Calculated properties

When Fm-3m ScSe (100) on top of P63/mmc Ho (10-10) is calculated with r2SCAN+rVV10, the ideal work of separation (W_sep) is 1.45 J/m2, the d_min (film–substrate) is 2.78 Å and the junction contact potential is -0.49 eV. We ran r2SCAN+rVV10 on Pm-3m TmIn3 (111) on top of P-3m1 SrZn2P2 (0001) (remark: this method failed a lab check: work of separation) and found that its ideal work of separation (W_sep) is 0.950 J/m2. We ran r2SCAN+rVV10 on the Ir (111)/YVO4 (100) interface (remark: this method failed a lab check: a work of adhesion's change between two substrates) and found that its separation work is 0.93 J/m2, its work of adhesion (capped at twice the metal surface energy) is 0.93 J/m2 and its equilibrium contact angle is 133 °. We ran r2SCAN+rVV10 on the Ag (001)/ZrN (110) interface and found that its separation work is 2.08 J/m2, its work of adhesion (capped at twice the metal surface energy) is 2.08 J/m2, its equilibrium contact angle is 52.8 ° and its interfacial separation is 2.42 Å.